Simulation summary

crystal, symmetry, theory, result
Ag2GaSnS4, I-4, r2SCAN, Sn atomic magnetic moment μ(Sn) 0.13 Bohr magnetons; S atomic magnetic moment μ(S) 0.11 Bohr magnetons
Ba8P3NCl4, R-3m, r2SCAN+rVV10, ΔE_hull 39 meV/atom; E_coh per atom 4.28 eV/atom; density ρ 4.23 g/cm³
ZnBa₂P₂, "Ibam, #72", r2SCAN+rVV10, minimum zinc–phosphorus bond distance d_min 2.50 Å; minimum barium–zinc bond distance d_min 3.20 Å
SnGaZn₂Ba, "I4mm, #107", HSE06, average DOS within approximately ±0.2 eV of the Fermi level 0.267 states/eV per atom